Simulation summary

orthorhombic calcium aluminum phosphide Ca3AlP3 (No. 64) by r2SCAN meta-GGA → shear modulus 30.3 GPa, Young's modulus 77.6 GPa, Poisson ratio 0.28, density 2.44 g/cm³, hydrostatic bulk modulus 58.4 GPa, universal anisotropy index 0.41
tetragonal chromium manganese boride Cr2MnB2 (No. 127) by r2SCAN meta-GGA → log moment slope with log volume 3.74, hydrostatic bulk modulus 235 GPa
tetragonal gallium chromium ruthenium oxide GaCrRuO6 (No. 102) by r2SCAN+U shifted to the HSE06 gap → refractive index at 589 nm (across c) 4.25, refractive index at 589 nm (along c) 3.54
Na2Hf5Sn2B8 (P-3m1) by r2SCAN meta-GGA → volume 14 Å³ per atom
triclinic palladium chromium fluoride PdCrF6 (No. 2) by r2SCAN+U → electrons per atom (filled shells, Pd 4d) 7.9, band centre from the valence band top (filled shells, Pd 4d) -2.94 eV, electrons per atom (filled shells, Cr 3d) 3.8, band centre from the valence band top (filled shells, Cr 3d) -2.47 eV, electrons per atom (filled shells, F 2p) 5.6, band centre from the valence band top (filled shells, F 2p) -4.09 eV
monoclinic potassium gallium selenide KGaSe2 (No. 15), (001) slab by r2SCAN+rVV10 → surface ionization energy 5.2 eV
Y3CrAl3Ge2 (P-62m) by r2SCAN meta-GGA → states at the Fermi level per eV per atom of its element (Y 4d) 0.29, states at the Fermi level per eV per atom of its element (Cr 3d) 0.43, states at the Fermi level per eV per atom of its element (Al 3p) 0.099, states at the Fermi level per eV per atom of its element (Ge 4s) 0.012, states at the Fermi level per eV per atom of its element (Ge 4p) 0.068
triclinic C15H8FNO2 (No. 2) by r2SCAN+rVV10 → energy above hull 247 meV/atom, cohesive energy 5.60 eV/atom, density 1.61 g/cm³
Fe6Si2B (P-62m) by r2SCAN meta-GGA → mean on site force constant (Fe) 185 N/m, mean on site force constant (Si) 202 N/m, mean on site force constant (B) 161 N/m
tetragonal Sc-In-Al compound Sc5In2Al (No. 139), (100) slab, 4.5 Å film by MACE-MPA-0 (machine-learned potential) → surface energy 0.9 J/m²
tetragonal ytterbium ruthenium boride YbRu4B4 (No. 142) by r2SCAN meta-GGA → formation energy -0.5 eV per atom
tetragonal AgLiCdSiSe4 (No. 82) by r2SCAN meta-GGA → calculated band gap 1.5 eV
rhombohedral lithium tungsten fluoride Li3WF7 (No. 160) by HSE06 hybrid DFT → calculated least direct gap 3.32 eV
monoclinic Zn2HgSe2Te (No. 8) by DFT-LDA → lowest optical phonon at the zone centre (negative if imaginary) 20.53 cm⁻¹
GdTiO3Cl (C2/m) by r2SCAN meta-GGA → mean electron effective mass 6.60 electron masses
monoclinic Ba3Sr3As2PBr3 (No. 8) by DFT (PBEsol) → formation energy -1.7 eV per atom
nickel orthosilicate spinel, +1.6% biaxial strain in the (110) plane by SevenNet-0 (machine-learned potential) → lowest optical phonon at the zone centre (negative if imaginary) 113.8 cm⁻¹
rhombohedral NaYS2(10-14)/tetragonal CuInSe2(110) interface by r2SCAN+rVV10 → work of separation 0.561 J/m², shortest distance across 2.32 Å, interface dipole -1.14 eV
orthorhombic samarium tin sulfide Sm2SnS5 (No. 55), at 300 K by r2SCAN meta-GGA → frequency below which heat is carried (50%) 60 cm-1, frequency below which heat is carried (90%) 140 cm-1
Sc6Si2Se3S (C2/m) by r2SCAN meta-GGA → states at the Fermi level 0.33 per eV per atom
NaAg3ZrTe4 (P-43m) by HSE06 hybrid DFT → formation energy -0.7 eV per atom
perovskite calcium zirconium sulfide (No. 62) by r2SCAN meta-GGA → hole mass (along b) 0.26 m_e, hole mass (along c) 0.86 m_e, hole mass (along a) 1.4 m_e
Ba3TiMo2O9 (C2) by r2SCAN+U → bulk modulus 170 GPa
rhombohedral Ge2MnSe4 (No. 166) by r2SCAN+rVV10 → formation energy -0.4 eV per atom